When trigonal Tl2LiRb3F9 (P-3m1) is calculated with r2SCAN meta-GGA, the interband ε2 at 3 eV is 0.00 and the interband ε2 at 5 eV is 2.2.